{"formula": "In2Te", "sg": "P-3m1", "xc": "r2SCAN+rVV10", "minimum In–Te interatomic distance [Å]": 3.11}